| Crystal | Symmetry | Method | Remark | Result |
|---|---|---|---|---|
| La2Co3Ir3Rh4 | Imm2 | DFT (r2SCAN) | another spin order may be lower | net moment 6.49 μB/formula unit |
| Cu4SiP8 | I4_1/a | r2SCAN+rVV10 | - | total magnetic moment per formula unit 0.00 μB |
| MgMn2AlGe2 | P4/nmm | DFT (r2SCAN) | - | total spin moment 0.00 μB per formula unit |
| CaAs2S2F4 | I4/mmm | DFT (r2SCAN) | - | magnetic moment 0.00 μB per formula unit |
| CoPd2 | Immm | BLYP | - | total spin moment 2.59 μB per formula unit |
| ErAuIn | P-62m | DFT (r2SCAN) | 4f moments left out | total magnetization per formula unit 0.00 μB |
| SrPdAl2 | Cmcm | DFT (r2SCAN) | - | total magnetic moment 0.00 μB per formula unit |
| CePt | Cmcm | B3LYP | in its own antiferromagnetic order | total magnetization per formula unit 0.00 μB |
| Fe3Pt | Pmmn | DFT-PBEsol | doubtful; another spin order may be lower | net moment 1.86 μB/formula unit |
| CsSc9Se12 | P31m | DFT (r2SCAN) | - | net moment 0.00 μB/formula unit |
| hedenbergite (CaFeSi2O6) | - | BLYP | in its own antiferromagnetic order | total magnetic moment 0.00 μB per formula unit |
| Tl4HgVO5 | Cmcm | DFT (r2SCAN) | - | magnetic moment 0.00 μB/formula unit |
| TlZnMoO4(OH) | P2_1 | r2SCAN+rVV10 | - | magnetic moment 0.00 μB/formula unit |
| Fe2RuZn3 | P4/mmm | DFT (r2SCAN) | another spin order may be lower | total spin moment 6.06 μB/formula unit |
| RaPu(PO4)2 | C2/c | DFT (r2SCAN) | - | magnetic moment 4.00 μB per formula unit |
| TaMnB2 | Amm2 | optB88-vdW | another spin order may be lower | net magnetic moment 1.61 μB per formula unit |
| PbSb2Te4 | R-3m | DFT (r2SCAN) | - | total magnetic moment 0.00 μB per formula unit |
| Li5GeS2 | P-3m1 | r2SCANh | - | magnetic moment 0.00 μB/formula unit |
| Ag2Cu2Cl7 | P-1 | r2SCAN+U+rVV10 | - | magnetic moment 0.00 μB/formula unit |
| SrCuMnGe2 | I-4m2 | PBEsol+SOC | other calculations of this phase find no net moment | magnetic moment 3.34 μB/formula unit |
| B2C2N | I4_1/amd | DFT (r2SCAN) | - | magnetic moment per formula unit 0.00 μB |
| AgNi2CoF8 | Cmmm | r2SCAN+U | - | magnetic moment 0.00 μB per formula unit |
| K2RuCuAs2 | P-4m2 | DFT (r2SCAN) | - | total magnetization per formula unit 0.00 μB |
| EuIn2As2 | P6_3/mmc | DFT (r2SCAN) | - | magnetic moment 7.0 μB per formula unit |
| Mg2Cd3Ge5P10 | I-4 | hybrid DFT (HSE06) | - | magnetic moment 0.00 μB/formula unit |
| LiMg2OsH5 | Cmc2_1 | DFT (r2SCAN) | - | net magnetic moment 0.00 μB per formula unit |
| CuHf15O32 | P1 | PBE0 | the magnetic order is undecided | total spin moment 3.00 μB per formula unit |
| Ag2BaSiS4 | I-42m | r2SCAN+rVV10 | - | magnetic moment per formula unit 0.00 μB |
| CsRh2Pb2 | I4/mmm | DFT-PBE | - | net moment per formula unit 0.00 μB |
| Sc3W2NiSi3 | Amm2 | DFT-PBE | - | magnetic moment 0.00 μB per formula unit |
| FePd2PtNi4 | Pmmm | BLYP | another spin order may be lower | net moment 6.46 μB/formula unit |
| VNbC2 | P-6m2 | DFT (r2SCAN) | another spin order may be lower | total magnetic moment 1.28 μB/formula unit |